DFT results

Ba7CuRu16O48 in Cm
functional: r2SCAN+U
unit cell volume (Z = 2): 2156 Å³
volume per atom: 14.97 Å³

KLaZr2O6 in P4/mmm
functional: CHGNet 0.3.0 (machine-learned potential)
volume of the conventional unit cell (Z = 1): 145.7 Å³
volume per atom: 14.57 Å³

AgCdF3 in Pm-3m
functional: SCAN
volume of the unit cell (Z = 1): 80.85 Å³

Ba3As in R-3m
functional: DFT-PBEsol
volume of the unit cell (hexagonal axes, Z = 3): 643.9 Å³

Ba2SiAl in R3m
functional: HISS
remark: doubtful: the cell's symmetry or starting geometry may have kept it from a lower structure
unit cell volume (hexagonal axes): 450.7 Å³
number of atoms in the cell: 12

Pb2ZnF6 in Cm
functional: DFT-HSE06
unit cell volume (18 atoms): 272.0 Å³
volume per atom: 15.11 Å³

HfSnSi2CGe3 in Cm
functional: BEEF-vdW
unit cell volume: 332.0 Å³
number of atoms in the cell: 16
volume per atom: 20.75 Å³

In5GaAsPSb4 in Cm
functional: vdW-DF3-opt1
unit cell volume (Z = 2): 745.7 Å³
volume per atom: 31.07 Å³

In2SnS in Cm
functional: SevenNet-0 (machine-learned potential)
volume of the conventional unit cell (8 atoms): 264.9 Å³

ordered Zr0.5Ti0.5O2 in I41/amd
functional: r2SCAN+U
conventional cell volume: 295.9 Å³
number of atoms in the cell: 24

MgScPdNi in F-43m
functional: r2SCAN+rVV10
unit cell volume (16 atoms): 250.4 Å³

GePb4C5 in R3m
functional: DFT-PBEsol
volume of the unit cell (hexagonal axes): 513.3 Å³
number of atoms in the cell: 30

Mg14SiGeN12 in I222
functional: DFT-PBE
unit cell volume: 661.4 Å³
number of formula units Z: 2

Na2SnCPO7 in P21/m
functional: DFT-PBEsol
unit cell volume: 330.9 Å³
number of formula units Z: 2
volume per atom: 13.79 Å³

ZrIBr in Cm
functional: rVV10
volume of the unit cell (12 atoms): 362.7 Å³

MgCd3Te4 in P-43m
functional: DFT-PBEsol
volume of the conventional unit cell (8 atoms): 272.5 Å³